Fe₃Mg₄Yb₄H₂₂ (space group No. 215) | HSE06 + SOC | intrinsic S at 900 K: -775 uV/K
Sr₃Si₂As₄ (space group No. 15) | r²SCAN + SOC (remark: The undoped crystal's own electrons and holes change the coefficient by 10 μV/K or more up to 10¹⁸ per cm³ at 900 K, and the second set's often at heavier doping and lower temperature too. Those values hang on the gap, and on giving electrons and holes the same relaxation time. r2SCAN usually makes a gap too narrow. HSE06 gives these bands a gap of 1.47 eV) | undoped Seebeck coefficient along the best-conducting direction at 600 K: -952 uV/K | undoped Seebeck coefficient along the best-conducting direction at 900 K: -670 uV/K | S (undoped, second-best conducting axis, 600 K): -368 uV/K | S (undoped, second-best conducting axis, 900 K): -390 uV/K | S (undoped, third-best conducting axis, 600 K): 368 uV/K | S (undoped, third-best conducting axis, 900 K): 52 uV/K
PbAg₂O₂ (space group No. 15) | r²SCAN + SOC | intrinsic S at 900 K: -342 uV/K
SnO (space group No. 29) | r²SCAN + SOC | intrinsic S at 900 K: -338 uV/K
Y2ScIn3Se6 (space group C2/m) | r²SCAN + SOC (remark: The undoped crystal's own electrons and holes change the coefficient by 10 μV/K or more up to 10¹⁸ per cm³ at 900 K, and the second set's often at heavier doping and lower temperature too. Those values hang on the gap, and on giving electrons and holes the same relaxation time. r2SCAN usually makes a gap too narrow. HSE06 gives these bands a gap of 0.95 eV) | intrinsic S at 600 K: 331 uV/K | intrinsic S at 900 K: 236 uV/K
Rh₃NdC (space group No. 221) | r²SCAN + SOC (remark: The undoped crystal's own electrons and holes change the coefficient by 10 μV/K or more up to 10²¹ per cm³ at 300 K, up to 10²¹ at 600 K and up to 10²¹ at 900 K, and the second set's often at heavier doping and lower temperature too. Those values, of which some even have their sign reversed, hang on the overlap, and on giving electrons and holes the same relaxation time. r2SCAN can close a real gap. In the DFT code and without spin-orbit coupling, HSE06 gives these bands no gap) | intrinsic S at 300 K: -7 uV/K | intrinsic S at 600 K: -12 uV/K | intrinsic S at 900 K: -13 uV/K
SnCa₂ (space group No. 62) | HSE06 + SOC | intrinsic S at 300 K: -69 uV/K | intrinsic S at 600 K: -53 uV/K | intrinsic S at 900 K: -54 uV/K
In₂MgCu₂S₅ (space group No. 8) | r²SCAN + SOC (remark: The undoped crystal's own electrons and holes change the coefficient by 10 μV/K or more up to 10¹⁹ per cm³ at 600 K and up to 10¹⁹ at 900 K, and the second set's often at heavier doping and lower temperature too. Those values, of which some even have their sign reversed, hang on the gap, and on giving electrons and holes the same relaxation time. r2SCAN usually makes a gap too narrow) | intrinsic S at 300 K: -443 uV/K | intrinsic S at 600 K: -240 uV/K | intrinsic S at 900 K: -180 uV/K
Cd₂Hg₂MgSe₅ (space group No. 119) | HSE06 + SOC | intrinsic S at 600 K: -591 uV/K | intrinsic S at 900 K: -391 uV/K
Ge7Si9 (space group P1) | r²SCAN + SOC (remark: The undoped crystal's own electrons and holes change the coefficient by 10 μV/K or more up to 10¹⁹ per cm³ at 900 K, and the second set's often at heavier doping and lower temperature too. Those values hang on the gap, and on giving electrons and holes the same relaxation time. r2SCAN usually makes a gap too narrow. HSE06 gives these bands a gap of 1.00 eV) | intrinsic S at 600 K: 27 uV/K | intrinsic S at 900 K: 37 uV/K
Ga₇Pt₃ (space group No. 229) | r²SCAN + SOC (remark: The undoped crystal's own electrons and holes change the coefficient by 10 μV/K or more up to 10²¹ per cm³ at 300 K, up to 10²¹ at 600 K and up to 10²¹ at 900 K, and the second set's often at heavier doping and lower temperature too. Those values, of which some even have their sign reversed, hang on the overlap, and on giving electrons and holes the same relaxation time. HSE06 gives these bands no gap) | intrinsic S at 300 K: -1 uV/K | intrinsic S at 600 K: -1 uV/K | intrinsic S at 900 K: -1 uV/K
HfGeSe (space group No. 129) | r²SCAN + SOC (remark: The undoped crystal's own electrons and holes change the coefficient by 10 μV/K or more up to 10²⁰ per cm³ at 300 K, up to 10²¹ at 600 K and up to 10²¹ at 900 K, and the second set's often at heavier doping and lower temperature too. Those values hang on the overlap, and on giving electrons and holes the same relaxation time. r2SCAN can close a real gap. HSE06 gives these bands no gap) | intrinsic S at 600 K: 20 uV/K | intrinsic S at 900 K: 24 uV/K